DFT results

## glassy Si:H (46 at.% H, density 1.704 g/cm³)
r2SCAN+rVV10 results
remark: a learned potential made the glass
pressure P: 1.1 GPa

## Na$_8$P$_2$S (C2/m, #12)
r2SCAN results
electron DOS effective mass: 0.18 m₀
effective DOS N$_c$ (T = 300 K): 1.8e+18 cm⁻³
energy offset of the second conduction band from the first: 1.77 eV
effective mass of a hole (m*$_h$): 1.0 m₀
hole density-of-states effective mass: 2.2 m₀
hole effective density of states (Nv) at 300 K: 7.9e+19 cm⁻³

## face-centered cubic Co, point defect Sb$_{Co}$, 1 in 27
PET-OMat-S (machine-learned potential) results
energy of substitution: 0.54 eV

## In$_4$MgAgLa (P4/mmm, #123)
PBEsol results
v$_t$ (polycrystal): 2.130 km/s
elastic-constant Debye temperature T$_D$: 242.7 K

## orthorhombic PbSrO$_3$ (Pnma, #62)
G₀W₀@r2SCAN (with r2SCAN's spin-orbit coupling added) results
theoretical lowest direct G₀W₀ quasiparticle gap including SOC: 1.55 eV
theoretical G₀W₀+SOC gap difference E$_g$(direct) − E$_g$(fundamental): 0.00 eV

## WTiO$_4$ (P2$_1$/c, #14)
r2SCAN results
total magnetic moment per atom: 0.00 μB/atom

## Zn$_6$Pd$_2$Pt (C2/m, #12), -2.25% biaxial strain in the (001) plane
vdW-DF-C09 results
theoretical bandgap energy: 0.00 eV

## KCoHfS3 (P21/m)
HSE06 results
theoretical E$_g$^dir: 1.34 eV
theoretical band gap including spin-orbit coupling: 1.23 eV

## MnFe2AuN (P4/mmm)
r2SCAN+SOC results
MAE/V: 1.97 MJ/m³
MAE: 0.25 meV per magnetic atom
anisotropy field B$_a$: 2.9 T
magnetic hardness parameter κ: 0.91
theoretical maximum energy product: 600 kJ/m³
spin magnetization μ₀M: 1.74 T

## GdNbO$_4$(010)/MgTiO$_3$(01$\bar{1}$2) interface
r2SCAN+rVV10 results
interface separation energy: 1.99 J/m2
shortest nearest-neighbour distance across the interface: 2.02 Å
interface dipole (ID): -0.13 eV

## Sn$_2$GaMn$_6$Si$_3$ (Cmmm, #65), at 8 GPa
LDA results
density of electronic states g(E) within roughly 0.4 eV on either side of the Fermi level: 1.123 states/eV per atom
electron spin polarization in an energy window around E$_F$: 4.09 %
max. atomic spin moment m$_s$: 0.975 Bohr magnetons

## Pd$_3$Mn (P6$_3$/mmc, #194)
r2SCAN results
elastic stiffness C11: 230 GPa
elastic stiffness C12: 135 GPa
elastic stiffness C13: 118 GPa
elastic stiffness C33: 250 GPa
elastic stiffness C44: 36.5 GPa

## DyCo(CN)$_6$·4H$_2$O (Cmcm, #63)
r2SCAN+rVV10 results
ω$_{max}$: 3752 1/cm
highest Γ-point LO phonon wavenumber: 3752 1/cm
average phonon frequency ⟨ω⟩: 889 1/cm
equivalent Debye temperature for the first phonon frequency moment: 1706 K
width of the widest forbidden frequency range between phonon bands: 1170 1/cm
zero-point energy (ZPE): 165.4 meV per atom

## PtZn2Ge (P63/mmc)
BEEF-vdW results
volume: 16.8 A^3/atom

## ScSe$_2$ (P$\bar{1}$, #2)
r2SCAN+rVV10 shifted to the HSE06 gap results
theoretical absorption onset relative to the band gap: 0.67 eV
energy at which direct absorption first reaches 10 per micrometre: 2.37 eV
589 nm absorption coefficient due to k-conserving transitions: 0.00 per μm
photovoltaic efficiency limit of a 0.5 μm film from direct optical transitions: 10.7 %

## Ti6CuSn2 (P-62m)
r2SCAN results
number of electrons in occupied 3d states per Ti atom: 2.9
occupied Ti 3d band center relative to the Fermi level: -1.30 eV
number of electrons in occupied 3d states per Cu atom: 9.5
occupied Cu 3d band center relative to the Fermi level: -4.01 eV
number of electrons in occupied 5s states per Sn atom: 1.4
occupied Sn 5s band center relative to the Fermi level: -8.03 eV

## V$_8$Nb$_3$Ti (P3m1, #156)
r2SCAN results
resistivity ρ$_a$ at T = 300 K: 110 μΩ-cm
electrical resistivity along the c axis at 300 K: 150 μΩ-cm

## Ce2U3O10 (P-1)
r2SCAN+U results
Ce atomic magnetic moment μ(Ce): 0.55 Bohr magnetons

## Zn$_3$PtBa$_4$ (Pmm2, #25)
r2SCAN results
number of electrons in occupied 5p states per Ba atom: 6.0
occupied Ba 5p band center relative to the Fermi level: -14.32 eV
number of electrons in occupied 5d states per Pt atom: 9.5
occupied Pt 5d band center relative to the Fermi level: -2.91 eV
number of electrons in occupied 3d states per Zn atom: 10
occupied Zn 3d band center relative to the Fermi level: -7.33 eV

## SrKF$_4$ (I4$_1$/amd, #141)
r2SCAN results
electric field gradient V$_{zz}$ at K: 2.11 ×10²¹ V/m²
K-site field-gradient asymmetry parameter: 0.00
magnitude of the K quadrupole coupling constant: 3.08 MHz
frequency of the uppermost K NQR line: 1.54 MHz
electric field gradient V$_{zz}$ at Sr: 4.96 ×10²¹ V/m²
Sr-site field-gradient asymmetry parameter: 0.00

## 2H-WS$_2$ (P6$_3$/mmc, #194), point defect Si$_{S}$, in the growth that favours it most
r2SCAN+rVV10 with HSE06 band edges results
defect formation energy at the valence band maximum (q = +1): 3.56 eV
defect formation energy at the valence band maximum (q = 0): 3.15 eV
defect formation energy at the valence band maximum (q = -1): 3.27 eV
defect formation energy at the valence band maximum (q = -2): 4.50 eV

## Be$_2$ScCN (P3m1, #156)
HSE06 results
theoretical bandgap energy: 1.35 eV

## Ba$_4$Ge$_3$O$_{10}$ (I4/mmm, #139), +0.75% uniaxial strain along [110]
r2SCAN results
volume: 13.2 A^3/atom

## In$_3$Fe$_2$ (P$\bar{3}$m1, #164), +2% biaxial strain in the (0001) plane
PBEsol results
density of electronic states g(E) within roughly 0.2 eV on either side of the Fermi level: 0.479 states/eV per atom
electron spin polarization in an energy window around E$_F$: -43.46 %
max. atomic spin moment m$_s$: 2.331 Bohr magnetons
strain energy: 8.776 meV per atom
average in-plane stress (tensile positive): 4.007 GPa